Cu1 O8 P2 Sr2 in C2/m by PBEsol → conventional cell volume 367.3 Å³, number of formula units Z 2
Mo3 S2 Se4 in P-3m1 by rVV10 → volume of the conventional unit cell 182.2 Å³, number of formula units Z 1
Cu2 O3 Pb1 in Cmmm by LDA → cell volume V 156.7 Å³, number of atoms in the cell 12
RaPtF6 in R-3 by r2SCAN+rVV10 → unit-cell volume (hexagonal axes, Z = 3) 349.2 Å³
Au1 Co1 Si2 in Pmn21 by PBE → volume of the conventional unit cell (Z = 2) 114.5 Å³
Au1 Sb1 in Pnma by SevenNet-l3i5 (machine-learned potential) → cell volume (Z = 4) 186.3 Å³, volume per atom 23.29 Å³
Pt2 Rb1 S3 in R-3m by r²SCAN → conventional cell volume (hexagonal axes, 36 atoms) 880.2 Å³, volume per atom 24.45 Å³
YZrIr2Al in I-4m2 by LDA → cell volume 190.0 Å³, number of formula units Z 2
YScMg14 in Amm2 by r²SCAN → unit cell volume (Z = 2) 745.0 Å³
Bi1 Cs1 Mg1 in P4/nmm by r2SCAN+rVV10 → unit cell volume (Z = 2) 226.9 Å³
cubic germanium selenide by MACE-MPA-0 (machine-learned potential) → unit cell volume 181.5 Å³, number of formula units Z 4
C26H28N4O10 in P-1 by r2SCAN+rVV10 → unit-cell volume 605.2 Å³, number of atoms in the cell 68, volume per atom 8.900 Å³